Computed values

[r²SCAN] Mg3Ta4O12F2 [P3]: cell volume = 241.5 Å³, number of formula units Z = 1
[LAK] Ge7Se6Te [C2/m]: unit-cell volume = 729.9 Å³, number of atoms in the cell = 28
[GGA-PBE] LiNbO3 (LN) [C2/m]: unit-cell volume = 250.2 Å³, number of atoms in the cell = 20, volume per atom = 12.51 Å³
[GGA-PBEsol] monoclinic Li2MnO3 (remark: not the ground state): unit-cell volume = 194.6 Å³, number of atoms in the cell = 24
[GGA-PBEsol] MgCu2-type BaPt2: unit cell volume = 491.6 Å³, number of formula units Z = 8
[r²SCAN] LaTa3O9 [Pmmm]: unit cell volume = 366.6 Å³, number of formula units Z = 2, volume per atom = 14.10 Å³
[r2SCAN-L] Sr2Pd [I4/mmm]: conventional cell volume = 209.0 Å³, number of formula units Z = 2
[r2SCAN+D3(BJ)] 3R-tungsten(IV) selenide: unit-cell volume (hexagonal axes) = 185.2 Å³, number of formula units Z = 3
[r²SCAN] VZnCd2Al3 [C2/m]: unit cell volume (Z = 2) = 249.2 Å³, volume per atom = 17.80 Å³
[HSE] Mg3Zn2STe4 [Cm]: unit cell volume = 588.3 Å³, number of atoms in the cell = 20, volume per atom = 29.41 Å³
[r²SCAN] MgTa2O5 [C2]: cell volume (Z = 8) = 718.7 Å³
[r²SCAN] NaCuZnS2 [P2/m]: cell volume (10 atoms) = 177.8 Å³, volume per atom = 17.78 Å³
[GGA-PBEsol] LiAgTe [P4/nmm]: cell volume V = 120.8 Å³, number of atoms in the cell = 6
[MACE-MPA-0 (machine-learned potential)] SrAg2Te2 [C2/c]: unit cell volume = 634.6 Å³, number of atoms in the cell = 20
[r²SCAN] Co4Si3 [P2_1]: cell volume V (14 atoms) = 151.5 Å³
[GGA-PBE] Ag2AlF5 [P4/mmm]: conventional cell volume = 118.5 Å³, number of atoms in the cell = 8
[PET-OMat-S (machine-learned potential)] La4NiPt3Zn2 [Cm]: unit cell volume = 450.4 Å³, number of formula units Z = 2, volume per atom = 22.52 Å³
[r²SCAN] IrPt [P-6m2]: volume of the conventional unit cell = 29.64 Å³, number of atoms in the cell = 2
[r²SCAN] Pd4MnPt5Ni4 [Amm2]: volume of the conventional unit cell = 387.0 Å³, number of formula units Z = 2
[r2SCAN+U] LiMn4O5 [P2]: unit-cell volume = 244.6 Å³, number of atoms in the cell = 20
[HSE] PdRu6 [C2/m]: cell volume V = 188.7 Å³, number of atoms in the cell = 14
[GGA-PBEsol] ErAl2 (erbium dialuminide) [Fd-3m]: volume of the unit cell (24 atoms) = 473.1 Å³
[r²SCAN] Co2PdTe4 [Fd-3m]: volume of the conventional unit cell (56 atoms) = 1244 Å³
[r2SCAN+rVV10] Si(SeO4)2 [C2/c]: unit cell volume = 569.8 Å³, number of atoms in the cell = 44, volume per atom = 12.95 Å³